First-principles data

OFR2 run on Ni5Pt (space group P-6m2, no. 187) finished: volume of the conventional unit cell = 69.08 Å³, number of formula units Z = 1
r2SCAN meta-GGA run on Sr2WO4S (space group P-1) finished: volume of the conventional unit cell = 1499 Å³, number of formula units Z = 10
r2SCAN meta-GGA run on AgAs2Eu2H2In (space group P-4m2, no. 115) finished: volume of the conventional unit cell (8 atoms) = 152.1 Å³
r2SCAN meta-GGA run on B6BaO (space group P4/mmm, no. 123) finished: volume of the conventional unit cell (Z = 1) = 91.84 Å³
r2SCAN meta-GGA run on ordered Hf0.375Zr0.625N (space group R-3m, no. 166) finished: volume of the conventional unit cell (hexagonal axes) = 570.7 Å³, number of atoms in the cell = 48
HISS+SOC run on I4InLiNa2 (space group I4/mmm, no. 139) finished: volume of the conventional unit cell (Z = 2) = 560.5 Å³, volume per atom = 35.03 Å³
optB88-vdW run on CNbSiZr (space group R3m, no. 160) finished: volume of the conventional unit cell (hexagonal axes, 12 atoms) = 184.3 Å³
r2SCAN meta-GGA run on CaOs6Pt2Sb24Sr (space group R-3, no. 148) finished: volume of the conventional unit cell (hexagonal axes) = 2482 Å³, number of formula units Z = 3
DFT (PBEsol) run on MoO9W2 (space group P-3m1, no. 164) finished: volume of the conventional unit cell = 164.9 Å³, number of formula units Z = 1
r2SCAN meta-GGA run on Co3IrSi4Zr2 (space group P-4m2, no. 115) finished: volume of the conventional unit cell = 138.6 Å³, number of atoms in the cell = 10
HSE06 hybrid DFT run on Ag2Au3 (space group C2/m, no. 12) finished: volume of the conventional unit cell (10 atoms) = 175.9 Å³
MACE-MPA-0+D3(BJ) (machine-learned potential) run on ZnSnPAs (space group I212121) finished: volume of the conventional unit cell = 381.6 Å³, number of atoms in the cell = 16
PBE+U run on F3FeOTl (space group P21, no. 4) finished: volume of the conventional unit cell (12 atoms) = 177.6 Å³
DFT (PBEsol) run on Ge2MgPdSr (space group I-4m2, no. 119) finished: volume of the conventional unit cell = 203.0 Å³, number of atoms in the cell = 10
r2SCAN meta-GGA run on MgO4Te (space group P21/c, no. 14) finished: volume of the conventional unit cell = 133.8 Å³, number of formula units Z = 2
MACE-MPA-0 (machine-learned potential) run on Sc5SiS5 (space group C2/m) finished: volume of the conventional unit cell (Z = 2) = 433.6 Å³
r2SCAN meta-GGA run on H6Na2Sn (space group Fm-3m, no. 225) finished: volume of the conventional unit cell (Z = 4) = 439.3 Å³
HSE06 hybrid DFT run on In3Ir2RhZr3 (space group P-62m, no. 189) finished: volume of the conventional unit cell (Z = 1) = 167.1 Å³
DFT (PBE) run on corderoite (Cl2Hg3S2) finished: volume of the conventional unit cell (Z = 4) = 779.5 Å³
SevenNet-l3i5 (machine-learned potential) run on MoN4RuTi2 (space group P-6m2, no. 187) finished: volume of the conventional unit cell = 82.58 Å³, number of formula units Z = 1
r2SCAN meta-GGA run on WNbSi4 (space group Cmme) finished: volume of the conventional unit cell (24 atoms) = 335.7 Å³
rev-vdW-DF2 run on ThOCl2 (space group P63/mmc) finished: volume of the conventional unit cell (Z = 2) = 181.8 Å³
DFT (PBE) run on Zr2Cr2Ni2Si5 (space group Ibam) finished: volume of the conventional unit cell (Z = 4) = 609.4 Å³, volume per atom = 13.85 Å³
r2SCAN meta-GGA run on MgPb5Te7Zn (space group R3m, no. 160) finished: volume of the conventional unit cell (hexagonal axes, 42 atoms) = 1736 Å³